Q: What does r2SCAN+rVV10 give for C20H16Br2 (P-1)?
A: The E_f is -0.01 eV atom⁻¹.

Task: estimate the HSE result for Zr2YN3 (I4/mmm) (under biaxial strain of +0.5% in the (001) plane).
Answer: lowest optical-branch frequency at the BZ center (negative for an imaginary mode) 179.7 cm⁻¹